MgAg₂Cu in Fmmm; SevenNet-l3i5 (machine-learned potential); volume of the unit cell 264.3 Å³; number of formula units Z 4
BaHg in Pm3̄m; PBEsol; volume of the unit cell 68.27 Å³; number of atoms in the cell 2; volume per atom 34.14 Å³
Ca₃Mg₅ in Cmmm; r²SCAN; volume of the unit cell (16 atoms) 465.4 Å³; volume per atom 29.09 Å³
Cs₃LaU₂O₉ in P3̄m1; r²SCAN; volume of the unit cell (Z = 1) 265.9 Å³
Bi₂CuRuO₆ in P2₁/c; r2SCAN+U; volume of the unit cell (Z = 2) 251.8 Å³
Ca₂FePdH₆ in Fm3̄m; r²SCAN; volume of the unit cell (Z = 4) 371.6 Å³
Ba4Mo3O10 in I4/mmm; r2SCAN+U; volume of the unit cell (Z = 2) 496.7 Å³; volume per atom 14.61 Å³
Pb₁₂O₁₇ in P1̄; r²SCAN; volume of the unit cell 946.6 Å³; number of formula units Z 2
2H-NbS2 in P63/mmc; r²SCAN; volume of the unit cell 123.1 Å³; number of atoms in the cell 6
Ge5Si3 in P3m1; PBEsol; volume of the unit cell (8 atoms) 174.9 Å³; volume per atom 21.87 Å³
In5AlP5Sb in P3m1; r²SCAN; volume of the unit cell (12 atoms) 314.9 Å³
ScAlN2 in R-3m; r²SCAN; volume of the unit cell (hexagonal axes) 235.6 Å³; number of formula units Z 6; volume per atom 9.816 Å³
Cu3AuIn in Pnma; r²SCAN; volume of the unit cell 296.0 Å³; number of formula units Z 4
C₂H₁₂N₂O₇P₂ in P1̄; r2SCAN+rVV10; volume of the unit cell (Z = 2) 429.5 Å³
BaCd3O4 in Cmmm; PET-OMat-S (machine-learned potential); volume of the unit cell (Z = 2) 303.0 Å³
HfZrGe2O8 in I-4; SevenNet-l3i5 (machine-learned potential); volume of the unit cell (24 atoms) 257.0 Å³
Zr₆Sn₂O in Fm3̄m; PBEsol; volume of the unit cell (36 atoms) 701.5 Å³; volume per atom 19.49 Å³
Ta4CN3 in R3m; r²SCAN; volume of the unit cell (hexagonal axes) 261.4 Å³; number of atoms in the cell 24
K2NaTiF6 in Immm; r2SCAN+U; volume of the unit cell (20 atoms) 292.4 Å³
TaMoSe4 in Cm; r2SCAN+rVV10; volume of the unit cell (12 atoms) 255.1 Å³
ScPtGe in P-6m2; r²SCAN; volume of the unit cell 103.8 Å³; number of atoms in the cell 6
NaCl-type calcium selenide; HSE06+D3; volume of the unit cell (Z = 4) 198.5 Å³
ZnHfN in I4/mmm; r²SCAN; volume of the unit cell (Z = 4) 176.8 Å³; volume per atom 14.73 Å³
CaLaY₂Te₄ in P4/mmm; PBEsol; volume of the unit cell (8 atoms) 239.4 Å³; volume per atom 29.92 Å³